First-principles data

Compound	Space group	Functional	Result
CoNi₅	P4/mmm	CHGNet 0.3.0 (machine-learned potential)	volume of the unit cell (6 atoms) 64.64 Å³; volume per atom 10.77 Å³
Ca4Ir7As6	Im-3m	DFT (r2SCAN)	volume of the unit cell (Z = 2) 579.7 Å³
Ru9Pt	P-6m2	PET-OMat-S (machine-learned potential)	volume of the unit cell 139.6 Å³; number of formula units Z 1
NaFeBr4	Pnma	r2SCAN+U+rVV10	volume of the unit cell 743.0 Å³; number of atoms in the cell 24; volume per atom 30.96 Å³
CrMnRhGa	F4̄3m	DFT (r2SCAN)	volume of the unit cell 220.8 Å³; number of formula units Z 4
WMo2ReS8	P-6m2	PBE+D3(BJ)	volume of the unit cell (Z = 1) 206.0 Å³; volume per atom 17.17 Å³
TiReS2Se2	P-6m2	PBE+D3(BJ)	volume of the unit cell (Z = 1) 115.0 Å³
RbTi3NbO9	Pmn21	DFT (r2SCAN)	volume of the unit cell 364.6 Å³; number of formula units Z 2